Si₂C₃ [#8], neutral silicon monovacancy (site 4 of 4), cell size N_atoms = 50; rVV10; total magnetic moment per cell: 0.000 μ_B; largest on-site spin moment: 0.000 μ_B
CsHg2InCl8 [P-1]; r²SCAN+rVV10; 5p orbital population per Cs atom (occupied states): 6.0; VBM-referenced center of mass of the occupied Cs 5p partial DOS: -6.01 eV; 5d orbital population per Hg atom (occupied states): 9.9; VBM-referenced center of mass of the occupied Hg 5d partial DOS: -5.42 eV; 5s orbital population per In atom (occupied states): 0.8; VBM-referenced center of mass of the occupied In 5s partial DOS: -6.19 eV
TaMoZn4 [F-43m]; r²SCAN; electrical resistivity at 300 K: 31.5 μΩ·cm
barium gold phosphide (Ba₂AuP) [#160]; WC; mean atomic volume: 34.1 Å3/atom
GaLiGeSiN₄(101) [#82]; r²SCAN (remark: may be polar); surface energy: 2.30 J m-2
a-Ta₀.₂₈₅₇O₀.₇₁₄₃, interstitial nickel atom, mean across sites; HSE06 (remark: this method missed its lab check; a learned potential made the glass); 0 → +1 charge transition level above the valence band top, atoms fixed in the relaxed structure of charge state 0: 3.08 eV; vertical (Franck–Condon) 0 → +1 transition level below the CBM: 1.80 eV
EuCl₃ (europic chloride) [#11]; r²SCAN+rVV10; ΔE_hull: 31 meV per atom; cohesive energy (E_coh): 3.95 eV per atom; crystal density: 4.37 g/cm3; vs lab value: EuCl3 (P63/m): density 4.471 g/cm³ (308 K)
ordered W₀.₅Mo₀.₅Ni [#123], iron substitutional on tungsten, 1-in-8 replacement; r²SCAN+rVV10 (remark: doubtful); total magnetic moment per cell: 5.458 μ_B
platinum selenide (Pt₂Se₃) [#166]; r²SCAN+rVV10; mean Pt on-site force constant: 250 N/m; mean Se on-site force constant: 154 N/m
Ti₂Y₂LiO₅S₂ [#71]; r²SCAN; principal EFG component Vzz at the Li site: 0.34 ×10²¹ V/m²; EFG asymmetry parameter η at the Li site: 0.24; absolute value of eQV_zz/h at the lithium nucleus: 0.326 MHz; highest-frequency Li NQR line: 0.164 MHz; principal EFG component Vzz at the Y site: -3.60 ×10²¹ V/m²; EFG asymmetry parameter η at the Y site: 0.01
YbSbO₄ [#141]; r²SCAN; Debye temperature from elastic wave velocities: 379.1 K
Ga₃LaCaOS₆ [#4]; r²SCAN; bulk modulus: 61 GPa